Computed values

TiSiO₄ in No. 216 / WC / unit cell volume (Z = 4) 492.2 Å³
YVO4 in I41/amd / PET-OMAD-S (machine-learned potential) / unit cell volume (Z = 4) 315.2 Å³ / volume per atom 13.13 Å³
CsK(ClO₄)₂ in No. 166 / r2SCAN+rVV10 / unit cell volume (hexagonal axes) 586.8 Å³ / number of atoms in the cell 36
4H-SnS₂ / r2SCAN+rVV10 / unit cell volume 138.6 Å³ / number of formula units Z 2
SrCaHf2O6 in Imm2 / DFT-LDA / unit cell volume (20 atoms) 251.4 Å³
Fe₃RuIr₁₂ in No. 123 / r²SCAN / unit cell volume (Z = 1) 221.8 Å³
LuGaO₃ in No. 12 / MACE-MPA-0 (machine-learned potential) / unit cell volume (Z = 4) 244.9 Å³
wurtzite ZnTe / GGA-PBE / unit cell volume (4 atoms) 118.1 Å³ / volume per atom 29.52 Å³
ScAlCO in No. 186 / r²SCAN / unit cell volume 92.64 Å³ / number of atoms in the cell 8 / volume per atom 11.58 Å³
Heusler Co₂TiSn in No. 225 / rev-vdW-DF2 / unit cell volume (Z = 4) 221.3 Å³ / volume per atom 13.83 Å³
Al₃P₂As in No. 119 / PET-MAD-S 1.6 (machine-learned potential) / unit cell volume (Z = 2) 255.6 Å³
Sc₅Co₄Pd in No. 123 / r²SCAN / unit cell volume (10 atoms) 160.0 Å³
α-Li₂IrO₃ / optB86b-vdW / unit cell volume (24 atoms) 218.2 Å³
Mg₂Au₂Al in No. 12 / GGA-PBEsol / unit cell volume 185.8 Å³ / number of atoms in the cell 10 / volume per atom 18.58 Å³
RbNpSbO₆ in No. 74 / r2SCAN+U / unit cell volume (Z = 4) 608.0 Å³
Nb₂WCo₄Cu in No. 47 / SevenNet-l3i5 (machine-learned potential) / unit cell volume (8 atoms) 105.1 Å³ / volume per atom 13.14 Å³
SrPtBi in No. 62 / r2SCAN+rVV10 / unit cell volume (Z = 4) 307.3 Å³ / volume per atom 25.61 Å³
Cu2MnIn in Fm-3m / GGA-PBE / unit cell volume (16 atoms) 238.9 Å³ / volume per atom 14.93 Å³
K₂NaP in No. 194 / LAK / unit cell volume (Z = 2) 236.6 Å³
Sc₆Bi₂SbSe₃ in No. 12 / optPBE-vdW / unit cell volume (24 atoms) 569.6 Å³ / volume per atom 23.73 Å³
RuV₂O₆ in No. 136 / r²SCAN / unit cell volume 178.9 Å³ / number of atoms in the cell 18
CuNi₂O₃ in No. 63 / r²SCAN / unit cell volume 224.2 Å³ / number of atoms in the cell 24
Sc₃Ag₄Ge₂Si₂ in No. 71 / r²SCAN / unit cell volume 395.1 Å³ / number of atoms in the cell 22 / volume per atom 17.96 Å³
BaSrAl₄O₈ in No. 44 / r²SCAN / unit cell volume 387.0 Å³ / number of formula units Z 2